Calculated properties

## DyPaS4 [P2/m, No. 10]
r²SCAN+rVV10 results
remark: 4f levels left out
formation energy relative to the convex hull: 58 meV atom⁻¹
mass density: 5.43 g cm⁻³

## Ba2CoInO5 [P21, No. 4]
r²SCAN+U results
formation energy relative to the convex hull: 95 meV atom⁻¹
mass density: 6.18 g cm⁻³

## CsSbSiS4 [P21/m, No. 11]
r²SCAN+rVV10 results
formation energy relative to the convex hull: 22 meV atom⁻¹
cohesive energy: 3.83 eV per atom
mass density: 3.52 g cm⁻³
formation enthalpy with spin-orbit coupling: -0.874 eV per atom

## Sn4GeTe5 [I4, No. 79]
r²SCAN+rVV10 results
formation energy relative to the convex hull: 15 meV atom⁻¹
cohesive energy: 3.27 eV per atom
mass density: 6.37 g cm⁻³
formation enthalpy with spin-orbit coupling: -0.214 eV per atom

## iron(III) arsenate [P3121, No. 152]
r²SCAN+U results
formation energy relative to the convex hull: 27 meV atom⁻¹
mass density: 3.66 g cm⁻³
observed: FeAsO4 (monoclinic, P21/c): density = 4.32 g/cm³ (single crystal, specific gravity)

## K2HgZn2Se4 [C2/m, No. 12]
r²SCAN+rVV10 results
formation energy relative to the convex hull: 31 meV atom⁻¹
cohesive energy: 2.77 eV per atom
mass density: 5.18 g cm⁻³
formation enthalpy with spin-orbit coupling: -0.905 eV per atom

## Na2MnO2 [C2/c]
r²SCAN+U results
formation energy relative to the convex hull: 0.0 meV atom⁻¹
mass density: 3.32 g cm⁻³

## RbAlTe2 [I4/mcm]
r²SCAN+rVV10 results
formation energy relative to the convex hull: 0.0 meV atom⁻¹
cohesive energy: 3.36 eV per atom
mass density: 4.53 g cm⁻³
formation enthalpy with spin-orbit coupling: -0.955 eV per atom